Computed values

Rb$_2$Te$_3$Zn$_2$ in C2/m, No. 12 by r2SCAN+rVV10 => computed least direct gap 0.79 eV, computed band gap with spin-orbit coupling 0.78 eV